Calculated properties

Calculations on matlockite ClFPb in P4/nmm with revPBE+D3(BJ) yield a cell volume (6 atoms) of 125.2 Å³ and a volume per atom of 20.87 Å³. Calculations on BiPtSb in Pca21 with r²SCAN+rVV10 yield a unit cell volume of 288.7 Å³ and a number of formula units Z of 4. Calculations on Cu4Pt5 in I4/mmm with r²SCAN yield a volume of the unit cell (Z = 2) of 248.2 Å³. Calculations on O8W3Zr in P63mc with r²SCAN yield a unit cell volume of 294.2 Å³ and a number of atoms in the cell of 24. With r²SCAN+rVV10, we obtain for InS2Ta in P21/m a conventional cell volume of 169.0 Å³, a number of formula units Z of 2 and a volume per atom of 21.12 Å³. Calculations on Ni3W in P4/mmm with MACE-MPA-0 (machine-learned potential) yield a conventional cell volume of 48.82 Å³ and a number of atoms in the cell of 4. Calculations on germylrubidium (RbGeH3) in R3m with PET-OMAD-S (machine-learned potential) yield a volume of the unit cell (hexagonal axes) of 263.5 Å³ and a number of atoms in the cell of 15. With r²SCAN, we obtain for scandium(III) selenide (Sc2Se3) in P21/m a unit cell volume of 247.6 Å³, a number of atoms in the cell of 10 and a volume per atom of 24.76 Å³. Calculations on BCHf in P63/mmc with GGA-PBEsol yield a unit-cell volume of 55.24 Å³ and a number of atoms in the cell of 6. With GGA-PBEsol, we obtain for Mg4RbSb3 in P4/mmm a cell volume (Z = 1) of 244.6 Å³ and a volume per atom of 30.58 Å³. With r²SCAN, we obtain for Ag2GeS3SeSr in P1 a conventional cell volume (Z = 1) of 187.3 Å³. With GGA-PBEsol, we obtain for CsZr2Te3 in P-6m2 a volume of the unit cell (6 atoms) of 174.2 Å³. Calculations on cerium monosilicide (CeSi) in Pnma with GGA-PBE yield a unit cell volume of 186.2 Å³, a number of atoms in the cell of 8 and a volume per atom of 23.27 Å³. With r²SCAN, we obtain for BaSrCa2O2S2 in P3m1 a unit cell volume of 197.1 Å³, a number of atoms in the cell of 8 and a volume per atom of 24.64 Å³. With PET-OMat-S (machine-learned potential), we obtain for La2CoIn5Ga5 in I-4m2 a unit cell volume (26 atoms) of 621.2 Å³ and a volume per atom of 23.89 Å³. With DFT-LDA, we obtain for NaCl-type yttrium antimonide a unit cell volume (8 atoms) of 223.2 Å³ and a volume per atom of 27.90 Å³.